Formula; Space group; Method; Result
CaY2Te3; P-3m1; r2SCAN+rVV10; "reflectance (λ = 450 nm) 14 %; reflectance (λ = 550 nm) 15 %; reflectance (λ = 633 nm) 25 %; reflectance (λ = 650 nm) 29 %"
TiCrAl6; P4/mmm; r2SCAN; "Ti-site Vzz -0.69 ×10²¹ V/m²; quadrupole asymmetry parameter for titanium 0.00; magnitude of e²qQ/h at the Ti site 4.15 MHz; highest zero-field quadrupole resonance frequency of the Ti nuclei 0.889 MHz; Cr-site Vzz 0.49 ×10²¹ V/m²; quadrupole asymmetry parameter for chromium 0.00"